compound	symmetry	system	theory	remark	result
FeCo2Ni2	R3m	biaxially strained by -1.5% in the (0001) plane	HSE06	doubtful	average in-plane stress (tensile positive) -6.727 GPa
amorphous 85.7ZnO–9.1In2O3–5.1Al2O3 (mol%)	-	-	r2SCAN+rVV10	a learned potential made the glass	material density 5.582 g/cm^3; elastic modulus (E) 94.736 GPa; average cation CN 4.359; bond length (mean) 2.000 angstrom; formation energy per atom (E_form) -1.755 eV per atom
Ti2Pd3Cu3	R32	-	r²SCAN	-	average imaginary part of the interband relative permittivity (800–2500 nm) 15
Mg3InGa8	P3m1	-	r²SCAN	-	mean net atomic charge of Mg from Bader analysis 1.44 e; mean net atomic charge of In from Bader analysis -0.06 e; mean net atomic charge of Ga from Bader analysis -0.53 e
Cr2(PO4)3	R-3	-	r2SCAN+U	-	worst-axis resistivity scaling figure of merit ρ_0 × λ 136 ×10⁻¹⁶ Ω m²; transport spin polarization 100 %
InAl3P3Bi	P3m1	under 1.5 GPa	PBEsol	without LO-TO splitting	top zone-centre optical mode 438 1/cm
PdAuGe2	P21/m	-	r²SCAN	-	volume 17.5 Å3/atom
SrMg11Al	C2/m	-	r²SCAN	-	main component V_zz of the EFG tensor at Sr 1.48 ×10²¹ V/m²; strontium electric field gradient (EFG) asymmetry parameter 0.25; absolute value of eQV_zz/h at the strontium nucleus 10.9 MHz; highest Sr NQR frequency 1.80 MHz; main component V_zz of the EFG tensor at Al -0.78 ×10²¹ V/m²; aluminum electric field gradient (EFG) asymmetry parameter 0.23
AlTiNbO6	Cmmm	-	r²SCAN	-	formation enthalpy -3.13 eV per atom
tetragonal KNbO3	-	-	r²SCAN	-	m_e* 0.46 m0
SrLa2Ag3	P4/mmm	-	r²SCAN	-	real part of the dielectric function at 633 nm -3.7; imaginary permittivity ε″ at 633 nm 11
Ga3AlP3As	Pmm2	-	LDA	-	volume 20.4 Å3/atom
HfPd	P4/nmm	biaxially strained by -1.5% in the (110) plane	HSE06	-	DOS near E_F (about ±0.2 eV) 0.519 states/eV per atom; average Fermi velocity 3.363 10⁵ m/s; elastic strain energy 6.836 meV per atom; average in-plane stress (tensile positive) -4.289 GPa
TaRu7	P-6m2	neutral V(Ta) defect, Ta-rich growth conditions	r²SCAN	-	defect formation enthalpy ΔH_f 4.01 eV
Mn2FeIn	F-43m	-	r²SCAN	not the ground state	net spin moment 2.58 μB/atom
TiPdGe	P31m	Ru substituting for Ti, 1 in 9	r²SCAN	-	substitution energy E_sub 1.92 eV